| Compound | Symmetry | System | Method | Remark | Surface ionization energy [eV] |
|---|---|---|---|---|---|
| MgCN2 (magnesium carbodiimide) | #166 | (01-12) face | r2SCAN+rVV10 | - | 5.66 |
| Cs2TeO4 (caesium tellurate) | #62 | (101) face, 2 O termination above Cs, from the bulk band edges | r2SCAN | - | 6.37 |
| Gd2Ti2O7 (gadolinium titanate) | #12 | (110) face, O termination above O and Gd, from the bulk band edges | r2SCAN | - | 7.03 |
| (110)-oriented ordered Ba1.5Ca0.5Si surface | #72 | a half layer of Ba termination above Ba, from the bulk band edges | r2SCAN | - | 1.94 |
| Sr4WO7 | P21 | (001) surface | r2SCAN | - | 4.21 |
| Mg4CdS5 | I4/m | (310) surface | r2SCAN | - | 5.60 |
| Sr2AgAuO4 | C2/m | (010) surface, ending in half a plane of Sr over O, from the bulk band edges | HSE06 | - | 2.91 |
| (210)-oriented ZrBa6S8 surface | #225 | S termination above Ba4S2, from the bulk band edges | r2SCAN+rVV10 | - | 4.53 |
| (11-20)-oriented Y2CF2 surface | #164 | 10.9 Å thin film | PBEsol | - | 3.10 |
| Cu3GaAl2Se6 | C2 | (11-2) surface, ending in 3 Cu over 3 Se, 3 Cu, 3 Se and Ga2Al, from the bulk band edges | HSE06 | - | 5.69 |
| (01-1)-oriented ordered Sb2Se2.25S0.75 surface | #2 | 2 Se termination above 2 Se, from the bulk band edges | HSE06 | - | 6.00 |
| (001)-oriented ordered Sn0.25Ge0.5Si0.25 surface | #122 | SnSi termination above 2 Ge, from the bulk band edges | HSE06 | - | 4.62 |
| (130)-oriented CdNdFrPo2Te surface | #63 | - | r2SCAN+rVV10 | 4f levels left out | 4.69 |
| La2YScO6 | P21/c | (010) surface, 8.9 Å film | TASK | - | 5.31 |
| (101)-oriented Zn2Cd2TeSe3 surface | #5 | ZnSe termination above Cd2TeSe, from the bulk band edges | r2SCAN+rVV10 | - | 5.79 |
| (100)-oriented half-Heusler RhHfSb surface | - | a half layer of Rh termination above HfSb, from the bulk band edges | HSE06 | - | 4.34 |
| (001)-oriented CuCaP2O7 surface | #14 | O termination above Ca, from the bulk band edges | HSE06 | - | 8.31 |